Task: estimate the r2SCAN result for orthorhombic ThNp<sub>3</sub>S<sub>4</sub> in Cmmm.
Answer: shortest Np–S distance 2.81 Å and shortest Th–S distance 2.85 Å

Task: estimate the r2SCAN result for rhombohedral Li<sub>2</sub>DyIO<sub>6</sub> in R-3.
Answer: E<sub>form</sub> -1.92 eV/atom

Task: estimate the PBEsol result for the (110) surface of Co2AlSi in P4/mmm (3.8 Å film).
Answer: DOS within ~0.2 eV of E<sub>F</sub> 0.905 states/eV per atom, spin polarization near E<sub>F</sub> -39.95 % and maximum local spin moment 0.647 Bohr magnetons

Q: What does r2SCAN+rVV10 give for Cs2SiAs2 in Ibam?
A: The m<sub>e</sub>* is 0.85 m0.

Q: What does r2SCAN give for La2NiPd4Ga3 in P-4m2?
A: The DOS at E<sub>F</sub> is 0.68 per eV per atom.

Task: estimate the HSE06 + SOC result for electrons in BaSrTiO4 in I4mm.
Answer: peak thermoelectric power factor per relaxation time at 300 K 9.1 ×10¹⁰ W/(m K² s), peak thermoelectric power factor per relaxation time at 600 K 18 ×10¹⁰ W/(m K² s) and peak thermoelectric power factor per relaxation time at 900 K 25 ×10¹⁰ W/(m K² s)

Task: estimate the r2SCAN result for YTi2Pd9 in P4/mmm.
Answer: ρλ product along the least favorable axis 36.3 ×10⁻¹⁶ Ω m²

Task: estimate the r2SCAN+rVV10 result for Sn2(BF4)F3 in Pnma.
Answer: Bader volume averaged over Sn sites 23.4 Å³, Bader volume averaged over B sites 1.0 Å³ and Bader volume averaged over F sites 14.9 Å³

Task: estimate the r2SCAN result for B₄Ir₄Tb in P4₂/n, #86.
Answer: mean atomic volume 12.7 Å³/atom

Task: estimate the r2SCAN result for monoclinic NbCoNi<sub>6</sub> in C2/m.
Answer: 4d-projected electron count per Nb site in the occupied bands 4.4, centroid of the occupied Nb 4d PDOS (E<sub>F</sub> = 0) -3.43 eV, 3d-projected electron count per Co site in the occupied bands 7.6, centroid of the occupied Co 3d PDOS (E<sub>F</sub> = 0) -3.20 eV, 3d-projected electron count per Ni site in the occupied bands 8.8 and centroid of the occupied Ni 3d PDOS (E<sub>F</sub> = 0) -2.19 eV

Task: estimate the r2SCAN result for tetragonal SrCa<sub>2</sub>Sn<sub>9</sub> in P4/mmm.
Answer: shear modulus G 25.9 GPa, tensile modulus 65.7 GPa, Poisson's coefficient ν 0.27, density 6.28 g/cc, incompressibility K 47.9 GPa and universal elastic anisotropy index 0.10

Q: What does r2SCAN give for hexagonal Y<sub>12</sub>Cr<sub>5</sub>C<sub>15</sub> in P-62m?
A: The DOS at E<sub>F</sub> is 0.21 per eV per atom.

Task: estimate the r2SCAN+rVV10 result for monoclinic K<sub>3</sub>BAs<sub>2</sub> in C2/c.
Answer: shear modulus G 8.9 GPa, tensile modulus 23.3 GPa, Poisson's coefficient ν 0.31, density 2.54 g/cc, incompressibility K 19.7 GPa and universal elastic anisotropy index 1.6
Experiment gives it a density of 2.464 g/cm³ (monoclinic, calculated from X-ray cell).

Q: What does r2SCAN give for the C<sub>O</sub>–N<sub>O</sub> pair in bixbyite In<sub>2</sub>O<sub>3</sub> (remark: C_O–N_O(+5) may not be converged)?
A: The (+5/+3) level relative to the valence band maximum is 0.59 eV.

Q: What does SevenNet-l3i5 (machine-learned potential) give for orthorhombic SrMg<sub>2</sub>Hg<sub>6</sub> in Immm?
A: The E<sub>form</sub> is -0.23 eV/atom.

Task: estimate the r2SCAN result for monoclinic FeNiP<sub>6</sub> in C2/m.
Answer: ρλ product along the least favorable axis 508 ×10⁻¹⁶ Ω m²